Simulation summary

crystal, symmetry, method, result
GaSBr, "Pmmn, orthorhombic", LDA, unit cell volume 129.5 Å³; number of atoms in the cell 6
SnGe, "R3m, rhombohedral", GFN1-xTB (tight binding), "unit cell volume (hexagonal axes, 24 atoms) 684.1 Å³"